Simulation summary

PET-OMat-S (machine-learned potential) run on Zn2Cd3S3Te2 (R3m) finished: formation energy from the elements = -0.54 eV atom⁻¹
PBE0 run on K2BeSnTe4 (I-42m, no. 121) finished: formation energy from the elements = -0.70 eV atom⁻¹
r2SCAN+rVV10 run on SrZnO2 (Pnma, no. 62) finished: formation energy from the elements = -2.38 eV atom⁻¹
SevenNet-l3i5 (machine-learned potential) run on RuCu4Ni (Amm2, no. 38) finished: formation energy from the elements = 0.13 eV atom⁻¹